* β-cristobalite SiO2 (I-42d), at 2 GPa: r²SCAN unit cell dimension a 4.780 Å, lattice parameter c 7.286 Å, calculated density 2.397 g/cc, mean nearest-neighbour (NN) spacing 1.612 Å, minimum first-shell distance around O 1.612 Å, longest center-to-vertex distance in the O coordination polyhedron 1.612 Å [lab value: SiO2 (amorphous, fused quartz) at ambient pressure: density = 2200 kg/m³, or 2.2 g/cm³ (298 K); SiO2 (β-cristobalite, I-42d) at ambient pressure: a = 5.07, c = 7.17 Å]